Calculated properties

We ran r2SCAN on GdWO$_4$I (space group C2/m) and found that its atomic volume is 19.4 A^3/atom.